| Compound | Space group | Case | Functional | Remark | Result |
|---|---|---|---|---|---|
| Sr3Co2O5Cl2 | Imm2 | - | r2SCAN+U | - | number of electrons in occupied 3d states per Co atom 6.8; cobalt 3d band centre (filled states only, valence band top at zero) -4.65 eV; number of electrons in occupied 2p states per O atom 5.2; oxygen 2p band centre (filled states only, valence band top at zero) -2.34 eV; number of electrons in occupied 3p states per Cl atom 5.7; chlorine 3p band centre (filled states only, valence band top at zero) -2.98 eV |
| P (010) with a CdTe (110) overlayer | - | - | r2SCAN+rVV10 | - | work of separation W_sep 0.23 J m-2; d_min (film–substrate) 3.61 Å; interface dipole Δ -0.18 eV |
| 1T-HfS2 | P-3m1 | electrons | HSE06 + spin-orbit coupling | - | thermoelectric power at 300 K and a carrier density of 1e+18 cm⁻³ -605 uV/K; thermoelectric power at 300 K and a carrier density of 1e+19 cm⁻³ -408 uV/K; thermoelectric power at 300 K and a carrier density of 1e+20 cm⁻³ -221 uV/K; thermoelectric power at 300 K and a carrier density of 1e+21 cm⁻³ -84 uV/K |
| BAs (110) with a Mg3Sb2 (10-11) overlayer | - | - | r2SCAN+rVV10 | - | work of separation W_sep 0.598 J m-2; d_min (film–substrate) 2.24 Å; interface dipole Δ -1.56 eV |
| ZnCo2O4 | P2/m | - | r²SCAN | - | mass density 6.20 g/cm³; formation energy with respect to competing phases 177 meV/atom; crystal binding energy relative to isolated atoms 4.51 eV atom⁻¹ |
| Pt3Rh | Pm-3m | external pressure of 2 GPa | PET-OMAD-S (machine-learned potential) | - | cell volume per atom 14.5 Å³ per atom |
| C22H8I2O2 | P21/c | - | r2SCAN+rVV10 | - | number of electrons in occupied 5p states per I atom 4.9; iodine 5p band centre (filled states only, valence band top at zero) -1.85 eV |
| Cu2MoS4 | P-42m | Mg_Cu, at the allowed chemical potentials that minimize its formation energy | r2SCAN+rVV10 with HSE06 band edges | further charges may be stable | ΔH_f (E_F = E_VBM + E_g/2) 2.10 eV |
| ScPdF6 | P-1 | - | r2SCAN+SOC | - | E_form -2.77 eV atom⁻¹ |
| BaPdTeO6 | P312 | Pd_Te | r2SCAN with HSE06 band edges | - | relaxation energy for hole capture in charge state -1 0.40 eV; average vibrational quantum for hole capture by a center of charge -1 49 meV; lower bound on the Huang–Rhys factor S for hole capture in charge state -1 8.1 |
| SbAs3Te6 | P21/m | (001) surface plane | r2SCAN+D4 | - | surface energy per unit area 0.17 J m-2 |
| BaPb2F6 | Immm | external pressure of 10 GPa | GGA-PBEsol | - | ε(0) 13.2 |
| La2CuAu3 | Fmmm | - | r²SCAN | - | EFG V_zz (Cu) 7.30 ×10²¹ V/m²; quadrupole asymmetry parameter for copper 0.02; modulus of the copper nuclear quadrupole coupling e²Qq/h 38.8 MHz; highest zero-field quadrupole resonance frequency of the Cu nuclei 19.4 MHz |
| YIrAl4Si2 | P4/mmm | - | r²SCAN | - | DOS(E_F) 0.27 per eV per atom |
| Ta8In | I4/mmm | - | PET-OMat-S (machine-learned potential) | - | cell volume per atom 18.7 Å³ per atom |
| Ti3Cu4SiGe | P-62c | - | r²SCAN | - | mass density 6.676 g/cm³; mean NN distance 2.417 Å; a-axis length 6.115 Å; unit-cell parameter c 7.657 Å |